DFT results

1. LiPuO2 (P21/c): r²SCAN+U number of 6d electrons per plutonium atom in filled states 1.3, VBM-referenced center of mass of the occupied Pu 6d partial DOS -4.48 eV, number of 5f electrons per plutonium atom in filled states 5.2, VBM-referenced center of mass of the occupied Pu 5f partial DOS -0.62 eV, number of 2p electrons per oxygen atom in filled states 4.9, VBM-referenced center of mass of the occupied O 2p partial DOS -4.01 eV
2. monoclinic Nb$_3$Ge$_5$As (C2): r²SCAN+rVV10 crystallographic density D$_x$ 8.22 g/cm3, signed distance to the hull of all other phases (positive above) 58 meV/atom, atomization energy per atom 5.22 eV/atom, density of states at the Fermi energy 0.30 per eV per atom
3. orthorhombic CuDyPbSe$_3$ (Pnma): r2SCAN effective mass of electrons 0.62 mₑ
4. In2AsPS6 (Pmmm): PET-OMAD-S (machine-learned potential) highest Γ-point phonon frequency of the simulation cell 610.6 cm⁻¹, energy relative to the Imm2 ordering 0.913 meV/atom